Within BEEF-vdW, fcc Ir (#225) is found to have a unit cell volume of 58.56 Å³ and a number of atoms in the cell of 4. rhombohedral Cs2AgCl (#160) was studied in MACE-MPA-0 (machine-learned potential), where its unit cell volume (hexagonal axes, Z = 3) equals 600.1 Å³.